At the r²SCAN+rVV10 with HSE06 band edges level, C6H4Ag2N8 (Pna21, orthorhombic) shows an n-type doping limit below the CBM of 1.01 eV.